Calculated properties

We ran r2SCAN+rVV10 on a (100)-oriented Ba4PdP2 surface [No. 122] and found that its surface formation energy is 0.66 J/m².
We ran r2SCAN+U on AcWO4 [C2/c] and found that its O 2p PDOS per atom integrated over occupied states is 4.8 and its band center ε_2p − E_VBM of occupied O states is -4.28 eV.
When TiNBr on MoS2 is calculated with r2SCAN+rVV10, the binding energy between the layers is 13.6 meV/Å², the vdW gap width is 3.43 Å and the potential step due to the interface dipole is -0.0837 eV.
When Mn2PdPt [No. 139] is calculated with r²SCAN, the G-modulus is 83.2 GPa, the E-modulus is 213 GPa, the Poisson's ratio is 0.28, the D_calc is 11.6 g/cm3, the bulk modulus (K) is 161 GPa and the universal elastic anisotropy index is 0.64.
We ran r2SCAN+rVV10 on C8H18N4O3 [No. 15] and found that its enthalpy of formation is -0.23 eV per atom.
We ran LDA on cubic perovskite SrSiO3 and found that its calculated lowest direct bandgap is 3.779 eV.
When C18H16CoN6O2S2 [No. 2] is calculated with r2SCAN+rVV10, the N 2p PDOS per atom integrated over occupied states is 3.3, the band center ε_2p − E_VBM of occupied N states is -4.95 eV, the H 1s PDOS per atom integrated over occupied states is 0.6, the band center ε_1s − E_VBM of occupied H states is -6.46 eV, the S 3p PDOS per atom integrated over occupied states is 4.3 and the band center ε_3p − E_VBM of occupied S states is -2.29 eV.
When InAl3S4 [No. 186] (+3% biaxial strain in the (0001) plane, other dimensions held) is calculated with rev-vdW-DF2 (remark: doubtful: two programs disagree under rev-vdW-DF2), the elastic strain energy is 15.18 meV per atom.
When Rh [No. 63] is calculated with r²SCAN, the Im ε_inter at ħω = 0.5 eV is 222, the Im ε_inter at ħω = 0.75 eV is 129, the Im ε_inter at ħω = 1 eV is 95, the Im ε_inter at ħω = 1.25 eV is 76, the Im ε_inter at ħω = 1.5 eV is 62 and the Im ε_inter at ħω = 2 eV is 37.
When a (100)-oriented SmPdGa surface [No. 62] (top layer Sm, then Ga) is calculated with r²SCAN, the workfunction is 2.68 eV.
When CaAgGe2 [Pnma] is calculated with r²SCAN, the magnetic moment is 0.00 μ_B/atom.
When LiCuF5 [No. 15] is calculated with r²SCAN, the atomic volume is 12.2 Å³ per atom.
When ZnGaAlTe4 [I-4] is calculated with r2SCAN+rVV10 and r2SCAN (remark: signs depend on the cell's orientation), the piezoelectric charge coefficient d14 is 1.6 pC/N, the piezoelectric charge coefficient d15 is 0.7 pC/N, the piezoelectric charge coefficient d31 is 0.4 pC/N and the piezoelectric charge coefficient d36 is 2.0 pC/N.
We ran r2SCAN with HSE06 band edges on antisite Ag on the Ca sublattice in Ca2AgBiS4 [No. 42] (remark: further charges may be stable) and found that its number of unpaired electrons (q = 0) is 1 and its number of unpaired electrons (q = -1) is 0.00.
We ran r2SCAN with HSE06 band edges on Si incorporated on the Al sublattice in SrAl2S4 [No. 70] (site 32h at 0.12 0.26 0.75) (remark: further charges may be stable) and found that its zero-phonon transition energy for hole capture by the q = -1 defect is 3.32 eV, its lattice relaxation energy for hole capture by the -1 charge state is 1.79 eV, its mean energy of the phonons coupled to hole capture by a centre of charge -1 is 25 meV, its lower limit of the Huang-Rhys parameter for hole capture at q = -1 is 72.3, its ΔEb (classical, nonradiative hole capture, q = -1) is 0.33 eV and its PL band maximum ħω_max for radiative capture of a VBM hole in charge state -1 is 1.53 eV.
We ran r2SCAN+rVV10 on a film of orthorhombic RuB2 (100) on hexagonal BN (0001) and found that its shortest interatomic distance across the interface is 3.20 Å and its interface dipole potential step ΔV is 0.87 eV.
We ran rev-vdW-DF2 on TaSn2Pt2S10 [No. 12] and found that its enthalpy of formation is -0.59 eV per atom.
We ran derived from ABINIT (r2SCAN) and from the RPA on the volume (on r2SCAN's orbitals) on LiRh [No. 187] and found that its contraction due to the RPA correction is -0.2 %.
We ran r²SCAN on Sm2AlGe3 [Pnma] and found that its Sm 5d partial density of states at the Fermi level per eV per Sm atom is 0.64, its Al 3p partial density of states at the Fermi level per eV per Al atom is 0.16, its Ge 4s partial density of states at the Fermi level per eV per Ge atom is 0.027 and its Ge 4p partial density of states at the Fermi level per eV per Ge atom is 0.24.
When Rb3Ac3PuS8 [No. 166] is calculated with r2SCAN+rVV10, the fully spin-polarised energy range at the top of the valence band is 0.51 eV and the CBM offset between the two spin channels is 1.14 eV.
When an AlxGa1−xAs (x = 0.1875)/AlAs1−xPx (x = 0.0625) heterostructure, pseudomorphic on GaAs(001) is calculated with HSE06+SOC, the electron barrier from Al0.1875Ga0.8125As into AlAs0.9375P0.0625 is -0.057 eV, the hole barrier from Al0.1875Ga0.8125As into AlAs0.9375P0.0625 is 0.509 eV, the calculated bandgap of Al0.1875Ga0.8125As is 1.534 eV and the calculated bandgap of AlAs0.9375P0.0625 is 1.987 eV.
When SrCaNi4Ge2 [No. 187] is calculated with r²SCAN, the Im ε_inter at ħω = 3 eV is 6.1 and the Im ε_inter at ħω = 5 eV is 4.9.
When CsTl2MoBr8 [No. 10] is calculated with HSE06, the largest sphere-integrated Mo moment magnitude is 1.95 μ_B and the largest sphere-integrated Tl moment magnitude is 0.18 μ_B.
When K4BaNp3O12 [No. 229] is calculated with r²SCAN, the energy above the hull (EAH) is 41 meV per atom, the cohesive energy (E_coh) is 5.48 eV per atom, the D_calc is 5.91 g/cm3 and the SOC-corrected formation energy is -2.885 eV per atom.
We ran SCAN+rVV10 on ZrTaHf2 [No. 225] and found that its atomic volume is 20.2 Å³ per atom.
When Ca3ScAl8 [No. 160] is calculated with r²SCAN, the electric field gradient (EFG) Vzz at scandium nuclei is 0.14 ×10²¹ V/m², the asymmetry parameter of the electric field gradient at Sc is 0.00, the Sc quadrupolar coupling magnitude is 0.725 MHz and the highest nuclear quadrupole resonance frequency of scandium is 0.155 MHz.
We ran r2SCAN+rVV10 on Ga2Te2S [Cc] (at 300 K) and found that its κ_lat is 4.0 W/m·K, its phonon thermal conductivity of the isotopically pure crystal is 4.0 W/m·K, its phonon thermal conductivity κph in grains of size 100 nm is 2.2 W/m·K, its lattice heat diffusivity is 2.9 mm²/s, its volumetric heat capacity at constant volume is 1.36 MJ/(m³ K) and its specific-heat-weighted anharmonic phonon linewidth in percent of frequency is 1.1.
We ran r²SCAN on the (0001) surface of LiSbF6 [R-3] (ending in half a plane of Li over 3 F) and found that its change in distance of the outermost Li atoms from the slab midplane on relaxation is -0.71 Å.
We ran r²SCAN on ThSn2N [No. 129] and found that its enthalpy of formation is -0.98 eV per atom.
We ran r2SCAN+rVV10 on TlMn2Se4 [No. 10] and found that its magnetic moment is 1.00 μ_B/atom.
When Ag8Ga [No. 139] is calculated with SevenNet-l3i5 (machine-learned potential), the Voigt–Reuss–Hill shear modulus is 15.81 GPa, the polycrystalline Young's modulus (Hill) is 44.68 GPa, the C11 is 110.3 GPa, the C12 is 68.59 GPa, the C13 is 77.88 GPa and the C33 is 101.6 GPa.
When Na4BrF3 [Pm-3m] is calculated with MS2 (remark: doubtful: it includes the strain energy of another functional's geometry), the enthalpy of formation is -2.21 eV per atom.